Calculated properties

compound  symmetry  theory  stabilisation energy of the self-trapped hole relative to the delocalised hole [eV]  energy of the self-trapped hole level above the valence band maximum [eV]
beta-B2O3  Cmc21  r2SCAN  1.016  2.67